Simulation summary

HSE run on Al5As3S3 (Pmm2) finished: computed bandgap energy = 2.30 eV
r²SCAN run on ScZrRuRh (F-43m) finished: mass density = 8.335 g cm⁻³, mean nearest-neighbor separation = 2.802 Å, unit-cell edge length a = 6.472 Å, mean Rh-site bond distance (CN = 8) = 2.802 Å
GFN1-xTB (tight binding) run on B5N4P (Imm2, orthorhombic) finished: V/N = 7.0 Å^3/atom
r²SCAN run on amorphous ZnSnGaOx (Zn:Sn:Ga = 51:28:21) (remark: a learned potential made the glass) finished: static relative permittivity = 13.089
GGA-PBEsol run on CsCl-type ZnMn, on the lattice of TaMn finished: density of states within about 0.2 eV of the Fermi energy = 0.607 states/eV per atom, average Fermi velocity = 3.215 10⁵ m/s, spin polarisation near the Fermi level = -2.78 %, largest local spin magnetic moment μ_spin = 3.066 μB; vs experiment: unstrained Mn0.50Zn0.50 (alloy, β1, CsCl type, Pm-3m): ordered moment = 3.4 μB (for Mn, canted, total Mn moment, neutron diffraction)
r²SCAN run on shandite-type Ni3Tl2S2 finished: on-site magnetic moment m_Ni = 0.13 μB
r2SCAN+SOC run on Nb2S9 (P-1, triclinic), CB electrons (remark: The undoped crystal's own electrons and holes change the coefficient by 10 μV/K or more up to 10¹⁸ per cm³ at 900 K, and the second set's often at heavier doping and lower temperature too. Those values hang on the gap, and on giving electrons and holes the same relaxation time. r2SCAN usually makes a gap too narrow. HSE06 gives these bands a gap of 2.04 eV) finished: Seebeck coefficient S at T = 900 K and doping concentration 1e+18 cm⁻³ = -717 μV/K, Seebeck coefficient S at T = 900 K and doping concentration 1e+19 cm⁻³ = -550 μV/K, Seebeck coefficient S at T = 900 K and doping concentration 1e+20 cm⁻³ = -352 μV/K, Seebeck coefficient S at T = 900 K and doping concentration 1e+21 cm⁻³ = -155 μV/K
GGA-PBEsol run on ZnIn8, (100) film, about 10 Å thick ({110} on the underlying cubic axes), with Hg for the outermost In finished: work function Φ = 4.08 eV
r²SCAN run on 6R-CaGe2 (R-3m) finished: reflectivity for light of wavelength 450 nm = 53 %, reflectivity for light of wavelength 550 nm = 48 %, reflectivity for light of wavelength 633 nm = 45 %, reflectivity for light of wavelength 650 nm = 45 %
r²SCAN run on TlBiP2S6 (P21) (remark: signs depend on the cell's orientation) finished: piezo coefficient d34 = 0.0 pC/N, piezo coefficient d36 = 15.4 pC/N
r2SCAN+rVV10 run on TlYGa2I6 (R3, rhombohedral) finished: computed minimum direct band gap with spin-orbit coupling = 2.23 eV
r2SCAN+rVV10 run on 1T-Nb2CS2 (P-3m1, trigonal) finished: net magnetic moment μ = 0.00 μ_B/atom
r²SCAN run on Ba3WAs4 (P-421c) finished: mass density = 5.72 g cm⁻³, atomization energy per atom = 4.13 eV/atom
HSE run on RaSr3Co4O12 (P1) finished: max abs(m) in Co atomic spheres = 0.96 μB
r2SCAN+rVV10 run on La6P2Se3S (C2/m, monoclinic) finished: hyperbolic window width = 0.00 eV, interband ε_2 averaged over 800–2500 nm = 8.0
r2SCAN+SOC run on Ca5Ge3 (I4/mcm, tetragonal), positive charge carriers (holes) (remark: The undoped crystal's own electrons and holes change the coefficient by 10 μV/K or more up to 10²¹ per cm³ at 300 K, up to 10²¹ at 600 K and up to 10²¹ at 900 K, and the second set's often at heavier doping and lower temperature too. Those values, of which some even have their sign reversed, hang on the overlap, and on giving electrons and holes the same relaxation time. r2SCAN can close a real gap. HSE06 gives these bands no gap) finished: Seebeck coefficient S at T = 900 K and doping concentration 1e+18 cm⁻³ = -45 μV/K, Seebeck coefficient S at T = 900 K and doping concentration 1e+19 cm⁻³ = -45 μV/K, Seebeck coefficient S at T = 900 K and doping concentration 1e+20 cm⁻³ = -40 μV/K, Seebeck coefficient S at T = 900 K and doping concentration 1e+21 cm⁻³ = 12 μV/K
r²SCAN run on Ta4NiAl (P4/mcc, tetragonal) finished: bare conduction-electron plasma energy E_p = 2.30 eV, minimum Drude plasma frequency over polarization directions = 2.01 eV, lowest plasmon energy = 19.52 eV, absorptance averaged over the solar spectrum in the opaque limit = 42 %, visible light transmittance of a 10 nm film = 20 %, hyperbolic window width = 0.00 eV
r2SCAN+rVV10 run on Rb2SnCl6 (rubidium hexachlorostannate) (Fm-3m, cubic), (331) facet, top layer 2 Cl (out of RbCl3), then RbCl (out of RbCl3) and Sn, from the bulk band edges finished: surface ionisation energy = 7.58 eV
r²SCAN run on BaSrZn2F8 (I-4, tetragonal) finished: magnitude of C_Q(Sr) = 10.8 MHz, highest-frequency Sr NQR line = 1.80 MHz
HSE06+D3 run on ScNbF7 (P2_1, monoclinic) finished: E_form = -3.54 eV/atom
GGA-PBEsol run on YAg2Al (Fm-3m, cubic), (110) facet, 11.9 Å film finished: surface energy = 1.24 J/m²
r²SCAN run on LaY2Pd2Al7 (R-3m, rhombohedral) finished: mean Bader atomic volume of lanthanum = 21.7 Å3, mean Bader atomic volume of yttrium = 17.1 Å3, mean Bader atomic volume of palladium = 25.5 Å3, mean Bader atomic volume of aluminum = 17.9 Å3
r²SCAN run on NaHF2 (sodium hydrogen fluoride) (Pnnm, orthorhombic), at 300 K finished: a-axis phonon thermal conductivity κ_ph = 3.7 W/(m K), c-axis phonon thermal conductivity k_ph = 5.6 W/(m K)
r2SCAN+U+rVV10 run on PbMnGe2Cl8 (P-1) finished: net magnetic moment μ = 0.00 μ_B/atom